Task: estimate the MACE-MPA-0 (machine-learned potential) result for orthorhombic TiAgCu4Co2 (Pmm2, No. 25).
Answer: unit cell volume 103.9 Å³ and number of formula units Z 1

Q: What does MACE-MPA-0 (machine-learned potential) give for tetragonal Ga4Ru2CoFe (I4mm, No. 107)?
A: The unit cell volume is 425.6 Å³, the number of atoms in the cell is 32 and the volume per atom is 13.30 Å³.

Task: estimate the HISS result for tetragonal WLaN2 (P4/mmm, No. 123).
Answer: unit cell volume (Z = 1) 56.67 Å³

Task: estimate the DFT-r2SCAN result for GeSiO4 (C2221).
Answer: unit cell volume 344.0 Å³ and number of atoms in the cell 24

Q: What does HISS give for hexagonal Zr2N2Se (P6_3/mmc, No. 194)?
A: The unit cell volume (Z = 2) is 150.5 Å³ and the volume per atom is 15.05 Å³.

Q: What does SevenNet-0 (machine-learned potential) give for Ga2O3 (R-3)?
A: The unit cell volume (hexagonal axes, Z = 6) is 316.4 Å³.

Q: What does HISS+SOC give for CsKLi2Cl4 (Cmmm)?
A: The unit cell volume (16 atoms) is 473.5 Å³.

Q: What does DFT (LDA) give for tetragonal MoW3 (P4/nmm, No. 129)?
A: The unit cell volume is 123.3 Å³ and the number of formula units Z is 2.